Compound  Symmetry  Method  Remark  Result
monoclinic Np-Hg-Cd compound NpHg$_2$Cd$_2$  C2/m  r²SCAN  -  unit cell volume 246.7 Å³; number of formula units Z 2; volume per atom 24.67 Å³
monoclinic Pt-Co-Cu compound PtCo$_2$Cu$_3$  Pm  MACE-MPA-0 (machine-learned potential)  -  unit cell volume 74.63 Å³; number of atoms in the cell 6
tetragonal EuOI  P4/nmm  r²SCAN  -  unit cell volume (6 atoms) 154.6 Å³
BaMn2Sb2  I4/mmm  r²SCAN+D3  D3 may have made this false  unit cell volume 274.1 Å³; number of atoms in the cell 10
In4C  Pm-3m  r²SCAN  -  unit cell volume (Z = 1) 110.7 Å³; volume per atom 22.14 Å³
ThV2O7  I4/mmm  r²SCAN  -  unit cell volume (Z = 2) 244.0 Å³
monoclinic Cs$_3$RbAu$_2$HCl  Pm  r²SCAN  -  unit cell volume 335.5 Å³; number of atoms in the cell 8
MgSc2SnO6  P-3m1  HSE  -  unit cell volume (Z = 1) 123.4 Å³
orthorhombic hafnium palladium silicide HfPdSi$_2$  Pmc2$_1$  GGA-PBEsol  -  unit cell volume 126.5 Å³; number of formula units Z 2
awaruite (FeNi$_3$)  -  rev-vdW-DF2  -  unit cell volume 43.60 Å³; number of formula units Z 1; volume per atom 10.90 Å³
hexagonal tantalum niobium phosphide Ta$_2$NbP$_3$  P$\bar{6}$2m  r²SCAN  -  unit cell volume 95.16 Å³; number of formula units Z 1; volume per atom 15.86 Å³
tetragonal WSO$_2$  P4/mmm  r²SCAN  -  unit cell volume 68.16 Å³; number of atoms in the cell 4
orthorhombic calcium titanium oxide CaTi$_2$O$_4$  Cmcm  r²SCAN  -  unit cell volume (Z = 4) 299.0 Å³
orthorhombic Cs$_2$CaICl$_3$  Immm  HSE  -  unit cell volume (Z = 2) 587.8 Å³
KCaCo4As4  P4/mmm  r²SCAN  -  unit cell volume 178.7 Å³; number of atoms in the cell 10
tetragonal Cd-Au-In-Sn compound Cd$_2$Au$_2$InSn  P$\bar{4}$m2  MS-PBEl  -  unit cell volume (Z = 1) 138.4 Å³; volume per atom 23.07 Å³
TiPtPb  F-43m  SCAN+rVV10  -  unit cell volume (12 atoms) 241.1 Å³
calcium titanate-type MgAl$_2$O$_4$  -  SevenNet-0+D3(BJ) (machine-learned potential)  -  unit cell volume 240.8 Å³; number of formula units Z 4
Heusler CuRh$_2$Sn  Fm$\bar{3}$m  rSCAN  -  unit cell volume (16 atoms) 235.0 Å³
cubic iron arsenide FeAs  F$\bar{4}$3m  PET-OMat-S (machine-learned potential)  -  unit cell volume (8 atoms) 145.3 Å³; volume per atom 18.16 Å³
PtAs2  Pa-3  LDA  -  unit cell volume (12 atoms) 209.9 Å³
trigonal ordered Ga$_{0.5}$Al$_{0.5}$N  P3m1  r²SCAN  -  unit cell volume 130.9 Å³; number of atoms in the cell 12
F9 Na1 Pu2  Cc, no. 9  r²SCAN+U  -  unit cell volume (Z = 4) 660.0 Å³
orthorhombic Pt-Au-Cu compound PtAu$_4$Cu$_3$  Pmmm  HISS  -  unit cell volume (8 atoms) 121.9 Å³
monoclinic In$_4$GaP$_2$Sb$_3$  Cm  r²SCAN  -  unit cell volume 597.5 Å³; number of formula units Z 2; volume per atom 29.88 Å³
tetragonal Pt-Ni compound PtNi$_2$  I4/mmm  GGA-PBEsol  -  unit cell volume 72.45 Å³; number of atoms in the cell 6; volume per atom 12.08 Å³
orthorhombic hafnium cadmium carbide Hf$_2$CdC  Cmcm  PET-OMAD-S (machine-learned potential)  -  unit cell volume (16 atoms) 266.4 Å³
hexagonal tantalum hafnium nitride Ta$_5$HfN$_6$  P$\bar{6}$2m  SevenNet-l3i5 (machine-learned potential)  -  unit cell volume (12 atoms) 141.7 Å³
orthorhombic RbGdSiSe$_4$  P2$_1$2$_1$2$_1$  PBE+U  -  unit cell volume 861.3 Å³; number of formula units Z 4
Si3As4  P-43m  WC  -  unit cell volume (Z = 1) 148.5 Å³; volume per atom 21.21 Å³
monoclinic FePTe  P2$_1$/c  r²SCAN  -  unit cell volume 198.6 Å³; number of atoms in the cell 12
tetragonal Ba$_2$OTe  P4/nmm  r²SCAN  -  unit cell volume (8 atoms) 297.0 Å³